Simulation summary

Pt5GaAs (P4/mmm, #123) / r²SCAN / ΔEf -0.39 eV per atom